Calculated properties

Crystal & Space group & Theory & Result \\
\hline
Au$_{8}$Al$_{2}$Si & Immm, orthorhombic & r2SCAN & N(E$_{F}$) including spin-orbit coupling 0.28 per eV per atom \\
ordered Hf$_{2.5}$Ti$_{2.5}$Si$_{3}$ & Amm2, orthorhombic & r2SCAN & N(E$_{F}$) including spin-orbit coupling 0.42 per eV per atom; E$_{coh}$ (SOC) 5.93 eV per atom \\
Ni$_{2}$RhPtGe$_{2}$ & P4mm, tetragonal & r2SCAN & N(E$_{F}$) including spin-orbit coupling 0.41 per eV per atom \\
Ca$_{2}$Pt$_{4}$InAl$_{3}$ & P$\bar{4}$m2, tetragonal & r2SCAN & N(E$_{F}$) including spin-orbit coupling 0.41 per eV per atom \\
Ca$_{2}$ZnSn$_{3}$ & P6$_{3}$/mmc, hexagonal & r2SCAN & N(E$_{F}$) including spin-orbit coupling 0.10 per eV per atom \\
BaAu$_{2}$Ga$_{3}$ & C2/m, monoclinic & r2SCAN & N(E$_{F}$) including spin-orbit coupling 0.42 per eV per atom \\
MgRhIrGe & F-43m & r2SCAN & N(E$_{F}$) including spin-orbit coupling 0.37 per eV per atom \\
Bi$_{2}$Fe$_{2}$O$_{7}$ & Fd$\bar{3}$m, cubic & r2SCAN+U & N(E$_{F}$) including spin-orbit coupling 0.40 per eV per atom \\
ScPdPt & Cmcm & r2SCAN & N(E$_{F}$) including spin-orbit coupling 0.39 per eV per atom \\
HfGa$_{2}$ & Cmmm, orthorhombic & r2SCAN & N(E$_{F}$) including spin-orbit coupling 0.28 per eV per atom \\
AcPtSnO$_{6}$ & P$\bar{3}$1c, trigonal & r2SCAN & N(E$_{F}$) including spin-orbit coupling 0.58 per eV per atom \\
Zr$_{5}$Al$_{2}$Sb & I4/mcm, tetragonal & r2SCAN & N(E$_{F}$) including spin-orbit coupling 0.97 per eV per atom \\
Ag$_{2}$Te$_{3}$ & Fdd2, orthorhombic & r2SCAN+rVV10 & N(E$_{F}$) including spin-orbit coupling 0.36 per eV per atom \\
Hf$_{2}$Mn & Cmcm, orthorhombic & r2SCAN & N(E$_{F}$) including spin-orbit coupling 0.61 per eV per atom; E$_{coh}$ (SOC) 5.10 eV per atom \\
Sr2MgPd3Sn4 & P-4m2 & r2SCAN & N(E$_{F}$) including spin-orbit coupling 0.46 per eV per atom \\
ScHfSi$_{2}$ & Amm2, orthorhombic & r2SCAN & N(E$_{F}$) including spin-orbit coupling 0.37 per eV per atom; E$_{coh}$ (SOC) 5.68 eV per atom \\
PuCdBiSb & Pmmm, orthorhombic & r2SCAN+rVV10 & N(E$_{F}$) including spin-orbit coupling 0.93 per eV per atom \\
Cu$_{3}$AuAl$_{2}$ & I4$_{1}$/amd, tetragonal & r2SCAN & N(E$_{F}$) including spin-orbit coupling 0.19 per eV per atom \\
U2Mo3Ge4 & P21/c & r2SCAN & N(E$_{F}$) including spin-orbit coupling 0.66 per eV per atom \\
Rh$_{3}$InSnSe$_{2}$ & R$\bar{3}$m, rhombohedral & r2SCAN & N(E$_{F}$) including spin-orbit coupling 0.20 per eV per atom \\
Rh$_{4}$IrZn & Pmmm, orthorhombic & r2SCAN & N(E$_{F}$) including spin-orbit coupling 1.21 per eV per atom; E$_{coh}$ (SOC) 4.91 eV per atom \\
YTaRh$_{2}$ & P4/mmm, tetragonal & r2SCAN & N(E$_{F}$) including spin-orbit coupling 0.80 per eV per atom; E$_{coh}$ (SOC) 6.16 eV per atom \\
TaW & P$\bar{1}$, triclinic & r2SCAN & N(E$_{F}$) including spin-orbit coupling 0.76 per eV per atom; E$_{coh}$ (SOC) 7.62 eV per atom \\
Hg$_{3}$Tl$_{6}$Se$_{2}$S & C2/m, monoclinic & r2SCAN+rVV10 & N(E$_{F}$) including spin-orbit coupling 0.06 per eV per atom \\